Simulation summary

[r2SCAN] Mg6In2N (space group P4/mmm, No. 123): total spin moment = 0.00 μB per formula unit
[r2SCAN] Li2IrF (space group R-3m, No. 166): total spin moment = 0.00 μB per formula unit
[r2SCAN] Cu2CdSiSe4 (space group I-4): total spin moment = 0.00 μB per formula unit
[r2SCAN+rVV10] PbBiFeMoO6F (space group Cc, No. 9): total spin moment = 0.00 μB per formula unit
[r2SCAN] Sc4Hf8Ta4C15 (space group P2/m, No. 10): total spin moment = 0.00 μB per formula unit
[r2SCAN] Mn2Pd3 (space group I4/mmm, No. 139): total spin moment = 0.00 μB per formula unit
[r2SCAN] Ca3AuSn3 (space group C2/m, No. 12): total spin moment = 0.00 μB per formula unit
[r2SCAN] Mg2AlO2(PO4) (space group C2/m, No. 12): total spin moment = 0.00 μB per formula unit
[r2SCAN] PbLa2S4 (space group I-42d, No. 122): total spin moment = 0.00 μB per formula unit
[r2SCAN+rVV10] Cs2AuBi (space group P-3m1, No. 164): total spin moment = 0.00 μB per formula unit
[r2SCAN] ScMnNi4 (space group F-43m, No. 216): total spin moment = 5.62 μB per formula unit
[r2SCAN+rVV10] Sc3InO (space group Pm-3m): total spin moment = 0.00 μB per formula unit